Calculated properties

| crystal | space group | functional | remark | result |
|---|---|---|---|---|
| BiTh3N3 | C2/m | r2SCAN | - | volume of the unit cell 616.0 Å³; number of formula units Z 4 |
| Na | Im-3m | PBEsol | - | conventional cell volume 72.63 Å³; number of atoms in the cell 2 |
| cubic CsPbF3 | - | rev-vdW-DF2 | - | cell volume 114.2 Å³; number of atoms in the cell 5 |
| fluorite-type AuGa2 | - | PBE | - | unit cell volume 238.8 Å³; number of formula units Z 4 |
| Ca2Ga2O5 | Ima2 | r2SCAN | - | volume of the conventional unit cell (36 atoms) 434.5 Å³ |
| ZnBe2Te3 | Cc | r2SCAN | - | cell volume V (Z = 4) 587.8 Å³ |
| Pt3Ga2Sn2 | Cm | PBE | - | volume of the unit cell (14 atoms) 274.8 Å³ |
| Y3Sc2Al3O12 | Ia-3d | r2SCAN+rVV10 | - | unit cell volume (160 atoms) 1862 Å³ |
| Hf4N3F2 | P-3m1 | r2SCAN+D4 | - | conventional cell volume 111.1 Å³; number of atoms in the cell 9 |
| Ga3AlNSb3 | Pmm2 | r2SCAN | - | unit cell volume 189.6 Å³; number of formula units Z 1 |
| TaNbO5 | Pmn21 | PBEsol | - | cell volume V (Z = 2) 193.6 Å³; volume per atom 13.83 Å³ |
| SnInAsSe | P3m1 | r2SCAN+D3(BJ) | - | cell volume (4 atoms) 116.9 Å³ |
| Sn3SSe2Te3 | P3m1 | r2SCAN+rVV10 | doubtful: it relaxed to a cell whose proportions differ from the given one's by over 8% | unit cell volume (Z = 1) 258.8 Å³ |
| ilmenite AgSbO3 | R-3 | LDA | - | unit cell volume (hexagonal axes, Z = 6) 400.5 Å³; volume per atom 13.35 Å³ |
| V4LiCuC2 | P-6m2 | r2SCAN | - | volume of the unit cell 96.85 Å³; number of formula units Z 1 |
| Ba3Gd2O5Br2 | I4/mmm | r2SCAN | - | unit-cell volume (Z = 2) 523.2 Å³; volume per atom 21.80 Å³ |